r2SCAN meta-GGA predicts that a (1 3 0)-oriented Cd3PdLi surface (Cmcm, No. 63) has an E_vac − EF of 3.57 eV. r2SCAN meta-GGA gives a (1 0 0)-oriented Zn2AuPtMg2Sc2 surface (P-4m2, No. 115) (top layer ScMgAuZn, then ScMgPtZn) an E_vac − EF of 3.86 eV. RPBE predicts that a (0 0 1)-oriented In3Ni surface (P4/nmm, No. 129) (spin-unpolarized) has an E_vac − EF of 3.64 eV. r2SCAN meta-GGA predicts that a (10-10)-oriented GaMgTm surface (P-62m, No. 189) (top layer Ga, then Tm) has an E_vac − EF of 4.02 eV. r2SCAN meta-GGA predicts that a (21-37)-oriented Co2Fe5 surface (R-3m, No. 166) has an E_vac − EF of 4.17 eV. r2SCAN meta-GGA predicts that a (2 1 1)-oriented L10 GaTi surface (P4/mmm, No. 123) has an E_vac − EF of 4.07 eV. r2SCAN meta-GGA predicts that a (1 1 0)-oriented L10 AgPd surface has an E_vac − EF of 4.76 eV. DFT (PBEsol) predicts that a (0 1 0)-oriented Ag4Au3 surface (Immm, No. 71) (10.2 Å thick film) has an E_vac − EF of 4.66 eV.